Computed values

- alpha-Hg2MoO4, temperature: 300: HSE06+D3 maximum directional lattice thermal conductivity κ_lat at T = 300 K (BTE with HSE06 force constants) 3.56 W/mK, average lattice thermal conductivity without isotope scattering at 300 K from the Boltzmann transport equation using HSE06 1.96 W/mK, relative contribution of four-phonon processes to the scattering of heat-carrying modes at 300 K, from the Boltzmann transport equation with HSE06 18.9 %, Λ at κ_cum/κL = 0.5 (HSE06 phonon BTE, 300 K) 19.3 nm, a-axis lattice thermal conductivity at 300 K (BTE, HSE06) 2.00 W/mK, BTE-calculated LTC along the b axis at 300 K using HSE06 0.85 W/mK